{"compound": "teepleite (Na2BO4H4Cl)", "system": "temperature: 300 K", "method": "r2SCAN", "cutoff frequency for 50% of the phonon heat transport in 100 nm grains [cm⁻¹]": 82}